First-principles data

r2SCAN predicts that Y₅As₄Se (#71) has a mean Bader charge (Y) of 1.81 e, a mean Bader charge (As) of -1.89 e and a mean Bader charge (Se) of -1.50 e. r2SCAN gives YPd6Au6 (Immm) a mean Bader charge (Y) of 1.99 e, a mean Bader charge (Pd) of -0.06 e and a mean Bader charge (Au) of -0.28 e.